Calculated properties

At the PET-OMat-S (machine-learned potential) level, trigonal Ga2AlPAs2 [P3m1] shows a bulk elastic modulus of 66 GPa. At the r²SCAN+U level, the V_Mn⁰ defect in rhodonite (manganese(II) metasilicate) (under Mn-rich conditions, 2i site with fractional coordinates 0.03, 0.12, 0.15) shows a change in net magnetisation of -5 μB. According to r²SCAN+U, orthorhombic Cs2TlUCl6 [Pmmn] has a magnitude of m_s(U) with SOC of 2.59 μB and a net μ_spin (SOC) of 2.90 μB per formula unit. At the r²SCAN+rVV10 and r²SCAN level, orthorhombic Al2Se2S [Imm2] (remark: signs depend on the cell's orientation) shows a piezoelectric coefficient e15 of 0.14 C/m2, a piezoelectric coefficient e24 of 0.29 C/m2, a piezoelectric coefficient e31 of 0.05 C/m2, a piezoelectric coefficient e32 of 0.09 C/m2 and a piezoelectric coefficient e33 of 0.00 C/m2.